Calculated properties

According to r²SCAN+rVV10, Ru3P4 (C2/c) has a total magnetic moment per formula unit of 0.00 μB.
According to r2SCAN, Ti3ON (Imm2) has a total spin moment per formula unit of 0.00 μB.
According to r2SCAN, AuCa4Sb3 (Fdd2) has a total magnetic moment of 0.00 μB/formula unit.
According to r²SCAN+rVV10, PtSn2Mo2S10 (P-3m1) has a net magnetic moment of 0.28 μB per formula unit.